First-principles data

We ran r2SCAN+U on MgW2O6 [Pmn21] and found that its electron effective mass for density of states calculations is 2.6 mₑ, its electron effective density of states (Nc) at 300 K is 1e+20 cm^-3, its separation between the lowest conduction band and the next one of the same spin is 0.41 eV, its hole mass is 1.9 mₑ, its valence-band density-of-states effective mass is 2.0 mₑ and its 300 K effective density of valence-band states NV is 7e+19 cm^-3.
When electron carriers in vacancy-ordered double perovskite Rb₂TeBr₆ [Fm3̄m, cubic] is calculated with r2SCAN + spin-orbit coupling, the Seebeck coefficient at 900 K and a carrier concentration of 1e+18 cm⁻³ is -646 μV K⁻¹, the Seebeck coefficient at 900 K and a carrier concentration of 1e+19 cm⁻³ is -448 μV K⁻¹, the Seebeck coefficient at 900 K and a carrier concentration of 1e+20 cm⁻³ is -253 μV K⁻¹ and the Seebeck coefficient at 900 K and a carrier concentration of 1e+21 cm⁻³ is -80 μV K⁻¹.
We ran DFT-HSE06 on K2OsCOBr5 [Pnma] and found that its calculated Eg is 1.98 eV.
When Au1 C2 Nb4 Sb1 [P6̄m2, hexagonal] is calculated with DFT-r2SCAN, the unscreened Drude plasma energy is 2.93 eV, the smallest principal Drude plasma energy ħω_p is 2.07 eV, the energy of the lowest plasmon mode is 18.87 eV, the −ε1/ε2 at 633 nm is 0.06, the solar absorptance αs (opaque) is 40 % and the daylight transmission at 10 nm thickness is 22 %.
When Al4 Pd1 Rh1 Sc2 [Amm2, orthorhombic] is calculated with DFT-r2SCAN, the E_form is -0.84 eV atom⁻¹.
When SrRhPdSnSb [P4/nmm] is calculated with DFT-r2SCAN, the number of electrons in occupied 4d states per Rh atom is 8.5, the band center ε_4d − EF of occupied Rh states is -2.67 eV, the number of electrons in occupied 4d states per Pd atom is 9.4, the band center ε_4d − EF of occupied Pd states is -3.39 eV, the number of electrons in occupied 5s states per Sn atom is 1.5 and the band center ε_5s − EF of occupied Sn states is -7.55 eV.
We ran r2SCAN+rVV10 on Ag2 Br6 Ir1 [P3̄1m, trigonal] and found that its nearest-neighbour bond length d(Ir–Br) is 2.49 Å and its nearest-neighbour bond length d(Ag–Br) is 2.80 Å.
We ran DFT-HSE06 on MoTe2 [P-6m2] and found that its electron effective mass is 0.52 mₑ.
We ran HSE06 + spin-orbit coupling on electron carriers in Ag4 Cd1 Ge2 S7 [Cc, monoclinic] and found that its maximum power factor divided by relaxation time at 300 K is 1.8 ×10¹⁰ W/(m K² s), its maximum power factor divided by relaxation time at 600 K is 4.9 ×10¹⁰ W/(m K² s) and its maximum power factor divided by relaxation time at 900 K is 8.4 ×10¹⁰ W/(m K² s).
When α-Ca₃Al₂N₄ is calculated with DFT-r2SCAN, the bulk elastic modulus is 113 GPa.
We ran HSE06+D3(BJ) on VSn3S7Se [P3m1] (-1% biaxial strain in the (0001) plane) and found that its highest spin magnetic moment among all atomic sites is 1.158 Bohr magnetons.
When γ-FeO(OH) [Cmc2₁, orthorhombic] (temperature: 600 K) is calculated with r2SCAN+U+rVV10, the 50% thermal conductivity accumulation frequency at 100 nm grain size is 111 cm⁻¹ and the 90% thermal conductivity accumulation frequency at 100 nm grain size is 350 cm⁻¹.